Calculated properties

| Crystal | Symmetry | Method | Result |
|---|---|---|---|
| hexagonal Cu1 Te2 Ti6 | P-62m | PBEsol | cell volume V (Z = 1) 154.1 Å³; volume per atom 17.13 Å³ |
| cubic Mg6 Si1 Zn1 | Pm-3 | LDA | cell volume V (Z = 1) 149.9 Å³ |
| tetragonal Br1 Se4 Sn4 | I4/m | r2SCAN+rVV10 | cell volume V (18 atoms) 517.5 Å³ |
| trigonal Ge5 S4 Se6 | P-3m1 | rev-vdW-DF2 | cell volume V 324.9 Å³; number of atoms in the cell 15 |
| cubic B2 Eu1 O6 Y1 | Fm-3m | r2SCAN | cell volume V 338.4 Å³; number of formula units Z 4 |
| orthorhombic Cr1 Ge1 Y6 | Amm2 | r2SCAN | cell volume V (16 atoms) 465.4 Å³ |
| orthorhombic aluminum tantalate | Cmmm | WC | cell volume V (12 atoms) 124.2 Å³ |
| orthorhombic B2 Hf1 Nb1 | Amm2 | LDA | cell volume V (Z = 2) 93.52 Å³ |
| orthorhombic Ag1 Co1 | Amm2 | EAM (force field) | cell volume V (4 atoms) 57.12 Å³; volume per atom 14.28 Å³ |
| tetragonal Al1 Nb5 P2 | I4/mcm | r2SCAN | cell volume V (Z = 4) 515.2 Å³ |
| orthorhombic Be2 Cd1 Mg1 S4 | C2221 | r2SCAN | cell volume V 617.9 Å³; number of atoms in the cell 32 |
| hexagonal As3 Ni4 Zn1 | P-6m2 | PBEsol | cell volume V (8 atoms) 109.7 Å³ |
| rhombohedral Er1 Na1 Se2 | R-3m | r2SCAN | cell volume V (hexagonal axes, Z = 3) 301.8 Å³ |
| monoclinic Ba5 O2 Sb2 | C2/m | r2SCAN | cell volume V (18 atoms) 617.4 Å³ |
| rhombohedral La2 Mg1 O6 Si1 | R-3 | PBEsol | cell volume V (hexagonal axes) 328.2 Å³; number of formula units Z 3 |
| Hf3ZrTi4As4 | Amm2 | PET-OMAD-S (machine-learned potential) | cell volume V (24 atoms) 406.7 Å³ |
| hexagonal Co4 Ni1 Pt1 | P6/mmm | PBEsol | cell volume V (Z = 1) 68.42 Å³; volume per atom 11.40 Å³ |
| D022 niobium trialuminide | - | PBEsol | cell volume V (Z = 2) 125.3 Å³ |
| rhombohedral F1 H1 Li2 | R-3m | r2SCAN | cell volume V (hexagonal axes) 96.48 Å³; number of atoms in the cell 12 |
| trigonal C1 Hf3 N2 | P-3m1 | PBE | cell volume V 72.48 Å³; number of atoms in the cell 6 |
| trigonal Co1 Ni1 | P-3m1 | r2SCAN | cell volume V (Z = 2) 42.34 Å³ |
| trigonal Ag1 Pd2 Se4 Sn1 | P-3m1 | r2SCAN | cell volume V (8 atoms) 167.6 Å³ |
| Y3Ni4Ge2Si2 | Immm | r2SCAN | cell volume V 357.1 Å³; number of formula units Z 2 |
| MgZn4O5 | I-4m2 | PBEsol | cell volume V 236.9 Å³; number of formula units Z 2 |